crystal  symmetry  method  result
MoW2Si3Ge3  C2  PET-MAD-S 1.6 (machine-learned potential)  unit-cell volume 253.5 Å³; number of formula units Z 2
CdNaCsTe2  I-4m2  PBEsol  unit cell volume (Z = 2) 349.7 Å³; volume per atom 34.97 Å³